Formula, Symmetry, Method, IPA birefringence Δn(0) in the static limit, Index of refraction n(λ → ∞) at the independent-particle level
monoclinic Rb₂Ta₃Br₉, C2/m, "r2SCAN with independent particles and HSE06's gap, at long wavelengths", 0.006, 2.25